First-principles data

1. CdAg2SiS4 (I-42m, no. 121): PET-OMat-S (machine-learned potential) cell volume (16 atoms) 364.6 Å³
2. NbS (Cmcm): optB86b-vdW cell volume 123.7 Å³, number of formula units Z 4, volume per atom 15.46 Å³
3. Pd2Ir6B8Br3 (P-1, no. 2): r2SCAN cell volume 715.5 Å³, number of formula units Z 2
4. Y2Ni4AlSi3 (P-4m2): BEEF-vdW cell volume 153.0 Å³, number of atoms in the cell 10, volume per atom 15.30 Å³
5. H4NiO2F2 (C2/m): LDA+U cell volume (18 atoms) 136.0 Å³, volume per atom 7.556 Å³
6. magnesium carbodiimide (MgCN2) (P63/mmc, no. 194): PBEsol cell volume (8 atoms) 86.80 Å³, volume per atom 10.85 Å³
7. caesium azide (CsN3) (P4/mmm, no. 123): r2SCAN cell volume (4 atoms) 91.19 Å³
8. Mo3TiS8 (Imm2, no. 44): PBE+D3(BJ) cell volume (24 atoms) 417.2 Å³
9. Mo3HfSe2Te6 (P3m1, no. 156): rVV10 cell volume 315.2 Å³, number of atoms in the cell 12
10. full-Heusler SnMnNi2: optB88-vdW cell volume 221.1 Å³, number of atoms in the cell 16
11. AgCu2LiO4 (Pmm2, no. 25): r2SCAN cell volume (8 atoms) 89.83 Å³, volume per atom 11.23 Å³
12. C2H6N10O2 (P-1, no. 2): SevenNet-0+D3(BJ) (machine-learned potential) (remark: doubtful: it relaxed to a cell whose proportions differ from the given one's by over 8%) cell volume (20 atoms) 190.2 Å³
13. ScSeI (P3m1): r2SCAN+rVV10 cell volume 88.77 Å³, number of formula units Z 1
14. InLuGe2O7 (C2/m): MACE-MPA-0 (machine-learned potential) cell volume 597.0 Å³, number of atoms in the cell 44, volume per atom 13.57 Å³
15. Ni2MnSi (Fm-3m, no. 225): LDA cell volume 172.0 Å³, number of formula units Z 4
16. CoSr4N3 (Pmmm, no. 47): r2SCAN cell volume 714.2 Å³, number of atoms in the cell 32
17. Ru5Nb2ScB2 (Cmmm, no. 65): r2SCAN cell volume 537.2 Å³, number of atoms in the cell 40
18. Ag2SrS2 (P-3m1, no. 164): optB88-vdW cell volume 112.0 Å³, number of formula units Z 1, volume per atom 22.39 Å³
19. Cd2Ag4Ge2SeSTe6 (Pm, no. 6): PET-OMat-S (machine-learned potential) cell volume (16 atoms) 498.6 Å³
20. Y2CN2O2 (P-3m1): MS-B86bl cell volume 99.31 Å³, number of atoms in the cell 7, volume per atom 14.19 Å³
21. α-zinc pyrovanadate: PBEsol0 cell volume 572.4 Å³, number of formula units Z 4
22. KLuW2O8 (C2/c): optB86b-vdW cell volume 619.2 Å³, number of atoms in the cell 48, volume per atom 12.90 Å³
23. palladium diselenide (PdSe2) (Pa-3, no. 205): PET-OMat-S (machine-learned potential) cell volume 247.8 Å³, number of atoms in the cell 12, volume per atom 20.65 Å³
24. Al2Sc (P6/mmm, no. 191): LDA cell volume 52.34 Å³, number of atoms in the cell 3, volume per atom 17.45 Å³
25. NbHf2O6 (P21/c, no. 14): r2SCAN cell volume (36 atoms) 444.6 Å³
26. Sn3Cd5 (P4/mmm, no. 123): r2SCAN cell volume (8 atoms) 192.7 Å³
27. Sr2La4Sn3O2 (I4/mmm): PBEsol cell volume 634.6 Å³, number of atoms in the cell 22, volume per atom 28.84 Å³
28. Ti2NiAs (P21/m): PBEsol cell volume 116.1 Å³, number of formula units Z 2
29. Ge9Si (R3m, no. 160): PET-OMAD-S (machine-learned potential) cell volume (hexagonal axes) 673.9 Å³, number of atoms in the cell 30
30. Al3CuNi4 (P4/mmm, no. 123): PBEsol cell volume (8 atoms) 91.78 Å³
31. Ta2Te (P4/nmm, no. 129): r2SCAN+rVV10 cell volume (Z = 2) 129.2 Å³
32. Mg2In2O5 (P63/mmc): PET-MAD-S 1.6 (machine-learned potential) cell volume (Z = 2) 232.8 Å³